compound  space group  method  result
C18H16BNO4  Cc  r²SCAN+rVV10  shortest H–N distance 1.04 Å; shortest C–H distance 1.08 Å; shortest C–N distance 1.34 Å; shortest C–O distance 1.35 Å; shortest B–O distance 1.46 Å
Ba2MgP2  Ibam  r²SCAN+rVV10  shortest Mg–P distance 2.60 Å; shortest Ba–P distance 3.26 Å
Sn6In2Mg  C2/m, no. 12  r2SCAN meta-GGA  shortest In–Sn distance 2.81 Å; shortest Mg–Sn distance 2.91 Å
Zn2Ag9Sc3  Immm, no. 71  r2SCAN meta-GGA  shortest Ag–Zn distance 2.68 Å; NN Ag–Ag separation 2.76 Å; shortest Sc–Ag distance 2.81 Å
AlPd6Ba2Ge  C2/m, no. 12  r2SCAN meta-GGA  shortest Pd–Ge distance 2.49 Å; shortest Pd–Al distance 2.52 Å; shortest Ba–Pd distance 3.20 Å
CoTiLiH6  F-43m, no. 216  r2SCAN meta-GGA  shortest Co–H distance 1.55 Å; shortest Li–H distance 2.20 Å; shortest Ti–H distance 2.20 Å
IrHgBi2O8  Cmmm, no. 65  r2SCAN meta-GGA  shortest Ir–O distance 1.92 Å; shortest Hg–O distance 2.09 Å; shortest Bi–O distance 2.20 Å
GaHf4Si  P4/mcc, no. 124  r2SCAN meta-GGA  NN Ga–Ga separation 2.60 Å; NN Si–Si separation 2.60 Å; shortest Hf–Si distance 2.80 Å